When a 2D slab of Mg2VI6 (C2/m) (1 layer) is calculated with r²SCAN+rVV10, the cleaving energy is 0.20 J/m^2.

When a sheet of NbMoSe4 (C2/m) (1 layer) is calculated with r²SCAN+D3(BJ), the cleaving energy is 0.48 J/m^2.

We ran rVV10 on a 2D slab of tetragonal antiperovskite Li2HOCl (3 layers) and found that its cleaving energy is 1.49 J/m^2.

When a 2D slab of Ta3Te2 (I4/mmm) (1 layer) is calculated with r²SCAN+D3(BJ), the cleaving energy is 0.65 J/m^2.

We ran rVV10 on a sheet of LaH2Cl (R-3m) (2 layers) and found that its cleaving energy is 0.27 J/m^2.

We ran PET-MAD-S 1.6+D3(BJ) (machine-learned potential) on a 2D slab of YBr3 (R-3) (2 layers) and found that its cleaving energy is 0.19 J/m^2.

When a 2D slab of TaSnS4 (C2/m) (1 layer) is calculated with rVV10, the cleaving energy is 0.39 J/m^2.

When a 2D slab of HfSeHBr (R3m) (3 layers) is calculated with rVV10, the cleaving energy is 0.52 J/m^2.

When a 2D slab of ScTe3 (Cmcm) (2 layers) is calculated with r²SCAN+D3(BJ) (remark: doubtful), the cleaving energy is 0.37 J/m^2.

We ran rev-vdW-DF2 on a sheet of Cu2MoSe4 (P-42m) (2 layers) and found that its cleaving energy is 0.31 J/m^2.

When a 2D slab of BiSe2 (C2/m) (3 layers) is calculated with r²SCAN+D3(BJ), the cleaving energy is 0.51 J/m^2.

When a 2D slab of NaH3O2 (Pbca) (1 layer) is calculated with HSE06+D3, the cleaving energy is 0.40 J/m^2.

When a sheet of USb2O6 (C2/m) (1 layer) is calculated with rVV10, the cleaving energy is 0.67 J/m^2.